Within r²SCAN, CuV4O10 (No. 5) is found to have a conventional cell volume of 369.9 Å³ and a number of formula units Z of 2.
Within PBEsol, ZrTi5C3 (No. 12) is found to have a cell volume V (36 atoms) of 487.1 Å³.
In2SeS (No. 160) was studied in PET-OMAD-S+D3(BJ) (machine-learned potential), where its cell volume V (hexagonal axes) equals 311.2 Å³ and its number of formula units Z equals 3.
Ba3SrCa4Sn4 (No. 6) was studied in PBEsol, where its conventional cell volume equals 430.9 Å³ and its number of formula units Z equals 1.
YScRuAg (P4mm) was studied in PET-MAD-S 1.6 (machine-learned potential), where its unit-cell volume equals 79.48 Å³, its number of formula units Z equals 1 and its volume per atom equals 19.87 Å³.
SrZn2Sb2 (No. 164) was studied in PBEsol, where its unit cell volume equals 132.3 Å³ and its number of atoms in the cell equals 5.
Within r²SCAN, CaF2 (Pnma) is found to have a unit-cell volume (Z = 4) of 148.0 Å³.
Within r²SCAN, Ni2MnGa (No. 139) is found to have a unit cell volume (Z = 2) of 95.92 Å³.
CuFeBr2I2 (C2) was studied in MACE-MPA-0 (machine-learned potential), where its conventional cell volume (Z = 2) equals 442.5 Å³.
Within r2SCAN+rVV10, La4RuSe2S (No. 10) is found to have a unit cell volume of 219.3 Å³ and a number of atoms in the cell of 8.
ordered Ga0.5Sc0.5N (No. 12) was studied in BEEF-vdW, where its conventional cell volume (24 atoms) equals 260.6 Å³ and its volume per atom equals 10.86 Å³.
Within PBE+D3(BJ), BeGeN2 (No. 187) is found to have a unit cell volume (Z = 1) of 42.04 Å³.
Tl4CaCl6 (R-3c) was studied in r2SCAN+rVV10, where its volume of the unit cell (hexagonal axes) equals 1966 Å³ and its number of atoms in the cell equals 66.
Y3InN4 (No. 65) was studied in PET-OMat-S+D3(BJ) (machine-learned potential), where its volume of the unit cell equals 224.3 Å³ and its number of formula units Z equals 2.
Within r²SCAN, ordered Zr1.5Ti1.5Ga (No. 187) is found to have a cell volume (8 atoms) of 148.2 Å³.
Ti2Ni3 (No. 63) was studied in PBEsol, where its volume of the unit cell (Z = 4) equals 248.6 Å³ and its volume per atom equals 12.43 Å³.
Within r²SCAN, NaCdSb (No. 62) is found to have a unit cell volume of 322.9 Å³, a number of formula units Z of 4 and a volume per atom of 26.91 Å³.
Within MACE-MPA-0 (machine-learned potential), YTe (No. 187) is found to have a cell volume V of 58.67 Å³ and a number of atoms in the cell of 2.
Within optB88-vdW, alpha-Zn3P2 is found to have a cell volume V (Z = 8) of 757.2 Å³ and a volume per atom of 18.93 Å³.
Sc4BiSe3 (Pmmm) was studied in MACE-MPA-0 (machine-learned potential), where its unit-cell volume equals 178.4 Å³ and its number of formula units Z equals 1.
BaYCuCoO5 (No. 123) was studied in r2SCAN+rVV10, where its unit cell volume (Z = 2) equals 221.2 Å³ and its volume per atom equals 12.29 Å³.
Within r²SCAN, PbSn4Te5 (No. 166) is found to have a unit-cell volume (hexagonal axes) of 986.3 Å³, a number of formula units Z of 3 and a volume per atom of 32.88 Å³.
La2Ir2Zn (Immm) was studied in r2SCAN+rVV10, where its volume of the conventional unit cell (Z = 2) equals 217.2 Å³ and its volume per atom equals 21.72 Å³.
Within r2SCAN+rVV10, Eu3Al2P4 (No. 15) is found to have a cell volume V (36 atoms) of 834.8 Å³ and a volume per atom of 23.19 Å³.